First-principles data

Ge₂ZrTiO₆ (I4mm)
functional: GGA-PBEsol
unit cell volume: 263.3 Å³
number of atoms in the cell: 20